Computed values

zincblende aluminum nitride was studied in vdW-DF-cx, where its cell volume (Z = 4) equals 85.11 Å³.